## B2 TiOs
r²SCAN results
unit cell volume (Z = 1): 29.24 Å³

## PdTe (Cmcm, orthorhombic)
optB88-vdW results
unit cell volume: 183.9 Å³
number of formula units Z: 4
volume per atom: 22.99 Å³

## Zn8SeTe7 (P-4m2, tetragonal)
r²SCAN results
unit cell volume: 444.8 Å³
number of atoms in the cell: 16

## Li12Cu5MgAl15Se7S25 (P1, triclinic)
r²SCAN results
unit cell volume: 1306 Å³
number of atoms in the cell: 65

## Hg3ZnSTe3 (R3m, rhombohedral)
r²SCAN results
unit cell volume (hexagonal axes): 746.7 Å³
number of atoms in the cell: 24

## Cd2SnGeO6 (R3)
GGA-PBEsol results
unit cell volume (hexagonal axes): 340.6 Å³
number of formula units Z: 3

## skutterudite RhSb3
GGA-PBE results
unit cell volume: 823.9 Å³
number of formula units Z: 8

## Hf2TiMo3C6 (P63/mcm, hexagonal)
r²SCAN results
unit cell volume: 259.9 Å³
number of formula units Z: 2

## In3P2As (P3m1, trigonal)
GFN1-xTB (tight binding) results
unit cell volume (6 atoms): 162.2 Å³

## Ca2RhO4 (Cmce, orthorhombic)
r²SCAN results
unit cell volume: 348.3 Å³
number of formula units Z: 4

## Mg3As2 (P-4m2)
BEEF-vdW results
unit cell volume: 123.4 Å³
number of formula units Z: 1
volume per atom: 24.68 Å³

## PtNi2PdGe2Si2 (I4mm)
PET-OMat-S (machine-learned potential) results
unit cell volume: 449.4 Å³
number of atoms in the cell: 32